Computed values

Ni1 Si3 Sm1 (space group #65); DFT-r2SCAN; formation energy: -0.7 eV per atom
Hg2 Se5 Zn3 (space group #160); Stillinger-Weber (force field); elastic constant C44: 19.19 GPa; Poisson's ratio (Hill average): 0.325; longitudinal speed of sound in a polycrystal: 3.732 km/s; transverse speed of sound in a polycrystal: 1.901 km/s; elastic Debye temperature: 217.5 K
B2 In3 O12 Ta3 (space group #189); DFT-r2SCAN; volume: 13 Å³ per atom
nickel pyrovanadate (space group #14), neutral vanadium vacancy, lattice site 4e, (x, y, z) = (0.36, 0.74, 0.03), at the V-rich chemical potential; r2SCAN+U; change of net moment: 1 μB
Ga1 O8 Sr4 Ta1 (space group #65); DFT-r2SCAN; quadrupole coupling size (Ta): 695 MHz; highest NQR line (Ta): 149 MHz
cadmium silicon arsenide (space group #115); DFT (LDA); formation energy: 0.0 eV per atom [experimental value: CdSiAs2 (I-42d): formation enthalpy = -74.5 kJ/mol, or -0.193 eV/atom]
O11 P2 W2 (space group #11); DFT-r2SCAN; electron density of states mass: 9.6 m_e; effective density of conduction states at 300 K: 7.5e+20 per cm³; distance to the next conduction band: 0.00 eV; hole mass: 7.2 m_e; hole density of states mass: 6.3 m_e; effective density of valence states at 300 K: 3.9e+20 per cm³
AuAl2(111)/MoS2 monolayer junction; r2SCAN+rVV10; unrelaxed work of separation: 0.724 J/m²; spacing: 2.38 Å; work function of the contact: 4.445 eV
F6 In2 V1 (space group #14); r2SCAN+U; elastic constant (C44): 16.8 GPa; elastic constant (C55): 11.1 GPa; elastic constant (C66): 8.4 GPa; elastic constant (C15): 2.4 GPa; elastic constant (C25): 0.8 GPa; elastic constant (C35): 9.4 GPa
La1 Ni1 O4 (space group #2), uniaxially strained by -2% along [001]; DFT-HSE06; largest spin moment on one atom: 0.872 μB; energy relative to the unstrained cell: 2.074 meV/atom; uniaxial stress, positive in tension: -2.451 GPa
Sr2Pt3GaSi4 (space group P-4m2); DFT-r2SCAN; electrons per atom (filled shells, Si 3p): 3.0; band centre from the Fermi level (filled shells, Si 3p): -3.63 eV
Pd1 Ru7 Si4 (space group #121); DFT-PBEsol; volume: 14 Å³ per atom
Hf4AuSiC2 (space group P-6m2); DFT-r2SCAN; plasma frequency: 3.44 eV; rms Fermi velocity: 4.08 ×10⁵ m/s; resistivity times mean free path: 19.0 ×10⁻¹⁶ Ω m²; lowest plasma frequency: 2.26 eV; highest plasma frequency: 3.89 eV; resistivity times mean free path along best axis: 15.4 ×10⁻¹⁶ Ω m²
ZnAl2Se4(001) on a Si(100) substrate, coincidence cell 2; r2SCAN+rVV10 with HSE06 band edges; valence offset (film less substrate): -1.54 eV; conduction offset (film less substrate): 0.570 eV
Hg1 I2 Mn1 (space group #166); r2SCAN+U+rVV10; mean electron effective mass: 1.20 electron masses
In2 Ni9 Tb1 (space group #127); DFT-r2SCAN; mean Bader basin volume (Tb): 16.0 Å³; mean Bader basin volume (Ni): 12.5 Å³; mean Bader basin volume (In): 16.1 Å³
La2 Ni1 Rh3 Sn4 (space group #115); DFT-r2SCAN; permittivity at 633 nm (ε1): -1.2; permittivity at 633 nm (ε2): 12
Ni1 O4 Pt1 (space group #109); r2SCAN+U; resistivity times mean free path along worst axis: 44.0 ×10⁻¹⁶ Ω m²; spin polarisation of current: 0.0 %
Ga3 Ru2 Sr1 (space group #63); DFT-r2SCAN; volume: 19 Å³ per atom
Ba5 O1 S4 (space group #79); r2SCAN+rVV10; electron density of states mass: 0.85 m_e; effective density of conduction states at 300 K: 2e+19 per cm³; distance to the next conduction band: 0.38 eV; hole mass: 1.2 m_e; hole density of states mass: 3.6 m_e; effective density of valence states at 300 K: 1.7e+20 per cm³
Ag5 In1 Mg3 (space group #193); DFT-r2SCAN; formation energy: -0.1 eV per atom
Al1 Li1 P2 S6 (space group #15); r2SCAN+rVV10; nearest neighbours (P–S): 2.02 Å; nearest neighbours (Al–S): 2.41 Å; nearest neighbours (Li–S): 2.61 Å
Br1 Ga1 Po1 (space group #14), silicon replacing gallium; r2SCAN+rVV10 with HSE06 band edges; transition level above valence band (+1/0): 1.51 eV; transition level below conduction band (+1/0): 0.68 eV; transition level above valence band (0/-1): 1.77 eV; transition level below conduction band (0/-1): 0.42 eV
S1 Se3 Zn4 (space group #160); r2SCAN+rVV10; lattice thermal conductivity along a at 300 K by the Boltzmann equation in r2SCAN: 16.91 W/(m K); lattice thermal conductivity along b at 300 K by the Boltzmann equation in r2SCAN: 16.91 W/(m K); lattice thermal conductivity along c at 300 K by the Boltzmann equation in r2SCAN: 15.01 W/(m K); free path beyond which half of the heat is carried at 300 K by the Boltzmann equation in r2SCAN: 238.8 nm; mean lattice thermal conductivity with one isotope of each element at 300 K by the Boltzmann equation in r2SCAN: 16.96 W/(m K); share of the heat-carrying phonons' scattering that is by four-phonon collisions at 300 K by the Boltzmann equation in r2SCAN: 17.0 %